Computed values

formula, space group, functional, result
AlLuO3, "Imma, no. 74", PET-OMAD-S (machine-learned potential), unit-cell volume (Z = 4) 199.7 Å³
AlInO3, R3c, LDA, unit-cell volume (hexagonal axes) 298.9 Å³; number of formula units Z 6
CdPb4Te5, "Immm, no. 71", r²SCAN, unit-cell volume (Z = 2) 671.1 Å³
Ba2NO6H3, "P-62m, no. 189", GGA-PBE, unit-cell volume (Z = 1) 164.5 Å³; volume per atom 13.71 Å³
InAsSnS, R3m, r²SCAN, "unit-cell volume (hexagonal axes, Z = 3) 330.5 Å³; volume per atom 27.54 Å³"
rock-salt LuTe, "Fm-3m, no. 225", r2SCAN+rVV10, unit-cell volume (8 atoms) 215.0 Å³; volume per atom 26.87 Å³
trigonal SrGe2, -, LDA, unit-cell volume 71.43 Å³; number of formula units Z 1; volume per atom 23.81 Å³
AgZrGe, "I4/mmm, no. 139", r²SCAN, unit-cell volume 221.6 Å³; number of atoms in the cell 12
PdBaSi3, "I4mm, no. 107", r²SCAN, unit-cell volume 199.5 Å³; number of formula units Z 2
Mg2Y3Tl, P-3m1, r²SCAN, unit-cell volume (6 atoms) 162.8 Å³; volume per atom 27.13 Å³
zinc-blende AlN, -, GGA-PBEsol, unit-cell volume 83.89 Å³; number of atoms in the cell 8
Hf3AsN, "Cmcm, no. 63", r²SCAN, unit-cell volume 319.8 Å³; number of atoms in the cell 20